Calculated properties

1. CaSc5S6 (C2/m): DFT-r2SCAN unit-cell volume (24 atoms) 440.6 Å³
2. Hf3TiO8 (P-4m2): DFT-PBEsol unit-cell volume 126.3 Å³, number of formula units Z 1, volume per atom 10.52 Å³
3. YNbO4 (P-4m2): DFT-PBEsol unit-cell volume 67.57 Å³, number of atoms in the cell 6, volume per atom 11.26 Å³
4. Nb6AsPS12 (Pm): DFT-r2SCAN unit-cell volume (Z = 1) 372.5 Å³, volume per atom 18.62 Å³
5. Nb4Co2B (Fd-3m): DFT-PBE unit-cell volume (Z = 16) 1648 Å³, volume per atom 14.71 Å³
6. Hf3Zr3As3P2N (Cm): N12 unit-cell volume 407.3 Å³, number of formula units Z 2
7. ThOsH6 (R-3m): SCAN+rVV10 unit-cell volume (hexagonal axes) 203.7 Å³, number of formula units Z 3
8. TiSn2S6 (P-31m): vdW-DF unit-cell volume 219.4 Å³, number of atoms in the cell 9